[r2SCAN] cubic HfInRu2 [Fm-3m]: In 5p electron count per atom (filled states) = 2.1, centroid of the occupied In 5p PDOS (EF = 0) = -2.99 eV